DFT results

Sn6S3SeTe2 (C2/m) by PET-MAD-S 1.6 (machine-learned potential) => volume of the conventional unit cell (24 atoms) 668.0 Å³
antifluorite Rb₂Te (Fm3̄m, no. 225) by DFT (PBE) => volume of the conventional unit cell (12 atoms) 636.7 Å³, volume per atom 53.06 Å³
cubic BaF₂ (Fm3̄m, no. 225) by DFT-LDA => volume of the conventional unit cell (12 atoms) 224.2 Å³
In₂Te (Fmm2, no. 42) by PET-MAD-S 1.6 (machine-learned potential) => volume of the conventional unit cell 393.9 Å³, number of atoms in the cell 12
V12As3P (Fm-3) by SevenNet-0 (machine-learned potential) => volume of the conventional unit cell (64 atoms) 851.3 Å³, volume per atom 13.30 Å³
InGaPAs (Pmn2₁, no. 31) by r2SCAN meta-GGA => volume of the conventional unit cell 193.5 Å³, number of atoms in the cell 8, volume per atom 24.19 Å³
ordered W₀.₅Mo₀.₅Pt (P4/mmm, no. 123) by DFT (PBEsol) => volume of the conventional unit cell 59.97 Å³, number of atoms in the cell 4, volume per atom 14.99 Å³
Be2CrO4F2 (P31m) by r2SCAN+rVV10 => volume of the conventional unit cell 88.02 Å³, number of atoms in the cell 9
IrRuNi₂Cu₄Al₈ (Immm, no. 71) by DFT (PBE) => volume of the conventional unit cell (Z = 2) 419.3 Å³
Cr₂B₉P₁₃ (P3m1, no. 156) by r2SCAN meta-GGA => volume of the conventional unit cell (24 atoms) 297.1 Å³, volume per atom 12.38 Å³
Li₃BiO₄ (Fmmm, no. 69) by MACE-MPA-0+D3(BJ) (machine-learned potential) => volume of the conventional unit cell (Z = 4) 320.9 Å³
RhPd3Cu4 (Im-3m) by r2SCAN meta-GGA => volume of the conventional unit cell 209.6 Å³, number of atoms in the cell 16
ZrMo2Si6 (C222) by HSE06 hybrid DFT => volume of the conventional unit cell 255.2 Å³, number of atoms in the cell 18
Ti₂VZn₂ (C2/m, no. 12) by r2SCAN meta-GGA => volume of the conventional unit cell 151.6 Å³, number of atoms in the cell 10, volume per atom 15.16 Å³
IrAuS₄ (P2/m, no. 10) by DFT (PBEsol) => volume of the conventional unit cell (6 atoms) 109.4 Å³, volume per atom 18.23 Å³
HfZr₂MoC₄ (Cm, no. 8) by MACE-MPA-0 (machine-learned potential) => volume of the conventional unit cell 206.5 Å³, number of formula units Z 2
Ca₃SO₅ (Imm2, no. 44) by DFT (PBEsol) => volume of the conventional unit cell 252.9 Å³, number of atoms in the cell 18, volume per atom 14.05 Å³
PbCdSnSe₃ (C2, no. 5) by r2SCAN meta-GGA => volume of the conventional unit cell (Z = 2) 320.6 Å³
GaAlN₂ (Cm, no. 8) by MACE-MPA-0 (machine-learned potential) => volume of the conventional unit cell 179.0 Å³, number of formula units Z 4
LiEuF₃ (R3̄c, no. 167) by r2SCAN meta-GGA => volume of the conventional unit cell (hexagonal axes) 342.6 Å³, number of formula units Z 6
CuNbSe₂ (Pnnm, no. 58) by r2SCAN+rVV10 => volume of the conventional unit cell 296.6 Å³, number of formula units Z 4
SrPd (Cmcm, no. 63) by r2SCAN meta-GGA => volume of the conventional unit cell 217.0 Å³, number of atoms in the cell 8, volume per atom 27.12 Å³
Ag₂GeSSe₂ (Cmc2₁, no. 36) by r2SCAN meta-GGA => volume of the conventional unit cell 584.9 Å³, number of formula units Z 4, volume per atom 24.37 Å³
KTaO3 (Pm-3m) by r2SCAN-L => volume of the conventional unit cell 64.14 Å³, number of atoms in the cell 5
BaPd₂Sn (Pmmn, no. 59) by r2SCAN+rVV10 => volume of the conventional unit cell 203.4 Å³, number of atoms in the cell 8
BP (P4₂/mnm, no. 136) by r2SCAN+rVV10 => volume of the conventional unit cell 98.16 Å³, number of formula units Z 4
Ti₂MnOs (Fm3̄m, no. 225) by SCAN => volume of the conventional unit cell 220.3 Å³, number of atoms in the cell 16, volume per atom 13.77 Å³
Na2CdZnF6 (Fm-3m) by PET-MAD-S 1.6 (machine-learned potential) => volume of the conventional unit cell 574.7 Å³, number of formula units Z 4, volume per atom 14.37 Å³
KAl₃(SO₄)₂(OH)₆ (R3̄m, no. 166) by SCAN => volume of the conventional unit cell (hexagonal axes, Z = 3) 719.2 Å³
klockmannite CuSe (P63/mmc) by DFT-LDA => volume of the conventional unit cell (Z = 6) 229.5 Å³
EuS (Fm-3m) by MACE-MPA-0 (machine-learned potential) => volume of the conventional unit cell (8 atoms) 201.0 Å³, volume per atom 25.12 Å³
Li₂CsAsI₆ (R3̄, no. 148) by MACE-MPA-0 (machine-learned potential) => volume of the conventional unit cell (hexagonal axes, 30 atoms) 1327 Å³, volume per atom 44.24 Å³